ordered Ge0.25Si0.75C (Pm) by GGA-PBEsol -> cell volume (8 atoms) 116.9 Å³
Ca2AuCu (Amm2) by GGA-PBEsol -> cell volume (8 atoms) 189.9 Å³, volume per atom 23.74 Å³
AgInTe2 (P-4m2) by r²SCAN -> cell volume (Z = 1) 136.2 Å³
Sr2BaCa3N2Sb2 (Fmmm) by r2SCAN+D3(BJ)-ATM -> cell volume 1038 Å³, number of formula units Z 4, volume per atom 25.94 Å³
Li3N (P63/m) by HSE -> cell volume (Z = 2) 81.60 Å³, volume per atom 10.20 Å³
MgMn3Hg2Te6 (C2) by GGA-PBEsol -> cell volume 773.1 Å³, number of formula units Z 2, volume per atom 32.21 Å³
MgZnHg2O4 (P-1) by SevenNet-0 (machine-learned potential) -> cell volume 110.4 Å³, number of formula units Z 1
Tl2TeO2F4 (I4/m) by HSE -> cell volume (18 atoms) 352.1 Å³
CaTi3O6 (P4/mmm) by MACE-MPA-0 (machine-learned potential) -> cell volume (10 atoms) 116.6 Å³
Li2In2Ta3NbN8 (C222) by GGA-PBEsol -> cell volume 337.3 Å³, number of formula units Z 2, volume per atom 10.54 Å³
RbCrCl3 (P4/mbm) by r2SCAN+U -> cell volume (Z = 2) 254.9 Å³, volume per atom 25.49 Å³
LaNiIr4 (Ima2) by r²SCAN -> cell volume (24 atoms) 409.0 Å³, volume per atom 17.04 Å³
Sr3As2O (P4/mbm) by r2SCAN+rVV10 -> cell volume 286.4 Å³, number of atoms in the cell 12
Os4Al (I4/m) by PET-MAD-S 1.6 (machine-learned potential) -> cell volume (Z = 2) 140.3 Å³
CaNi2P2 (I4/mmm) by GGA-PBE -> cell volume 143.9 Å³, number of atoms in the cell 10
ordered Sr0.5Ca0.5Pt5 (P6/mmm) by r²SCAN -> cell volume (12 atoms) 221.3 Å³